Simulation summary

When Ca$_{2}$InSn [Amm2, No. 38] is calculated with r²SCAN, the rigidity modulus is 27 GPa and the elastic modulus is 66 GPa.